- AlGa7In2As10 in P1, triclinic: r²SCAN+rVV10 volume of the conventional unit cell 470.8 Å³, number of formula units Z 1
- WMoC2 in P-1, triclinic: r²SCAN-L unit cell volume 91.03 Å³, number of formula units Z 2
- TiGe in F-43m, cubic: DFT-PBE unit cell volume (Z = 4) 199.5 Å³, volume per atom 24.94 Å³
- stannite SnCdCu2Te4: PET-OMat-S+D3(BJ) (machine-learned potential) cell volume V (Z = 2) 474.2 Å³
- Mn2Pb2O5 in Pnma, orthorhombic: r²SCAN+U cell volume V (Z = 4) 482.0 Å³
- Pd4Al3 in Immm: hybrid DFT (HSE06) cell volume (Z = 2) 205.2 Å³
- CdSb-type ZnSb: DFT-PBEsol volume of the unit cell (Z = 8) 380.8 Å³
- WTiB2 in Amm2, orthorhombic: DFT-PBEsol unit cell volume (Z = 2) 80.83 Å³
- MnS2 in Pa-3, cubic: DFT-PBEsol unit cell volume (12 atoms) 161.5 Å³
- SnGe3Si6 in Imm2, orthorhombic: DFT (r2SCAN) volume of the conventional unit cell 441.9 Å³, number of formula units Z 2
- CoMn3Sb5 in Cmc21, orthorhombic: r²SCAN+rVV10 volume of the unit cell 741.2 Å³, number of atoms in the cell 36
- Lu in P63/mmc: HSE06+D3 cell volume 57.40 Å³, number of atoms in the cell 2, volume per atom 28.70 Å³
- YSmRb2Te4 in P2/m, monoclinic: r²SCAN+rVV10 unit-cell volume (8 atoms) 299.0 Å³, volume per atom 37.37 Å³
- AuGeP in P3m1, trigonal: hybrid DFT (HSE06) cell volume 52.71 Å³, number of atoms in the cell 3, volume per atom 17.57 Å³
- Ga4InP5 in R3m, rhombohedral: SG4 volume of the conventional unit cell (hexagonal axes) 629.0 Å³, number of formula units Z 3
- Ga2BaSb2 in Pnma, orthorhombic: HSE06+D3 volume of the conventional unit cell 596.2 Å³, number of atoms in the cell 20, volume per atom 29.81 Å³
- Ta3Sn2SbO12 in P1, triclinic: MACE-MPA-0 (machine-learned potential) unit-cell volume (Z = 1) 243.0 Å³
- CoFe2Mn in Pmmm, orthorhombic: DFT-PBE volume of the unit cell 45.61 Å³, number of atoms in the cell 4, volume per atom 11.40 Å³
- Zn2Pt6Ni in I4/mmm, tetragonal: DFT (r2SCAN) volume of the unit cell 257.4 Å³, number of formula units Z 2
- Ga3AlBa2O8 in P1, triclinic: DFT (r2SCAN) volume of the unit cell (14 atoms) 218.8 Å³, volume per atom 15.63 Å³
- WSSe in Cm, monoclinic: HSE06+D3(BJ) volume of the conventional unit cell (12 atoms) 214.5 Å³
- Ga2TeS in P4/mmm, tetragonal: DFT (r2SCAN) conventional cell volume (4 atoms) 86.97 Å³, volume per atom 21.74 Å³
- Zr2S2SeTe in P3m1: rVV10 unit cell volume 155.2 Å³, number of atoms in the cell 6
- 1T-TaSe2 in P-3m1: PBE+D3(BJ) unit cell volume 63.11 Å³, number of formula units Z 1
- Zr2V in P6/mmm, hexagonal: hybrid DFT (HSE06) unit cell volume 60.70 Å³, number of formula units Z 1
- MgCs2I4 in I4/mmm, tetragonal: r²SCAN+rVV10 unit cell volume (14 atoms) 632.0 Å³
- Y2Bi2O in C2/m: r²SCAN+rVV10 unit cell volume (20 atoms) 511.4 Å³
- CuNi6Al in P4/mmm: EAM (force field) unit-cell volume 92.16 Å³, number of atoms in the cell 8
- BiLu3Se2 in P-3m1, trigonal: r²SCAN+rVV10 volume of the unit cell (6 atoms) 144.7 Å³
- Ir24Ni11Sb in Pmmm, orthorhombic: DFT (r2SCAN) unit cell volume 479.2 Å³, number of formula units Z 1
- Rb2CuTaSe4 in Fddd: DFT-PBE unit cell volume (64 atoms) 2093 Å³
- Se2S in C2: rev-vdW-DF2 cell volume V 146.9 Å³, number of atoms in the cell 6, volume per atom 24.48 Å³